According to LC-ωPBE, Si (remark: doubtful: it includes the strain energy of another functional's geometry) has an energy relative to the P43212 structure of -232.1 meV/atom.